Simulation summary

orthorhombic Li$_5$Sn (space group Immm) / PBEsol / unit cell volume (12 atoms) 206.3 Å³
hexagonal La$_{12}$Ni$_{23}$Rh$_{36}$Au (space group P$\bar{6}$m2) / r2SCAN / unit cell volume (72 atoms) 1159 Å³